Calculated properties

zinc-blende CSn in F-43m
functional: WC
volume of the conventional unit cell (Z = 4): 131.1 Å³
volume per atom: 16.38 Å³

SmAgAuGa2 in P4/nmm
functional: PBEsol
volume of the unit cell (Z = 2): 201.7 Å³

CaN6 in Fddd
functional: r2SCAN+rVV10
volume of the conventional unit cell: 721.8 Å³
number of formula units Z: 8

cubic AlCs3F6 in Fm-3m
functional: PET-MAD-S 1.6 (machine-learned potential)
cell volume: 791.6 Å³
number of formula units Z: 4

GaPSZn in Pmn2_1
functional: r2SCAN
unit cell volume (8 atoms): 159.7 Å³

CrB-type BNi
functional: PBE
unit cell volume: 65.17 Å³
number of formula units Z: 4

AlAs6Ga6InP2 in Cm
functional: LDA
unit-cell volume (32 atoms): 708.6 Å³

AgCa2CuF2S2 in P-4m2
functional: optB88-vdW
cell volume V: 129.7 Å³
number of atoms in the cell: 8

Cd2O5Zn3 in R3m
functional: r2SCAN
cell volume (hexagonal axes): 403.0 Å³
number of formula units Z: 3
volume per atom: 13.43 Å³

Al3Ga2InSb6 in Cm
functional: PBEsol
volume of the conventional unit cell (24 atoms): 717.6 Å³

Sc5Bi3O4S8 in Imm2
functional: rev-vdW-DF2
volume of the conventional unit cell (40 atoms): 759.3 Å³
volume per atom: 18.98 Å³

CCa4I4 in I4/mmm
functional: r2SCAN+D3(BJ)
conventional cell volume (18 atoms): 524.9 Å³